Computed values

[r²SCAN+rVV10] EuGa2Br8 in C2/m: electron mass (at 10° from the normal to the bc plane) = 0.32 m_e, electron mass (at 10° from c) = 0.54 m_e, electron mass (along b) = 0.58 m_e
[r²SCAN] Fe2PdAu in P4/mmm: electrons per atom (filled shells, Fe 3d) = 6.6, band centre from the Fermi level (filled shells, Fe 3d) = -3.15 eV, electrons per atom (filled shells, Pd 4d) = 9.4, band centre from the Fermi level (filled shells, Pd 4d) = -3.50 eV, electrons per atom (filled shells, Au 5d) = 9.6, band centre from the Fermi level (filled shells, Au 5d) = -5.40 eV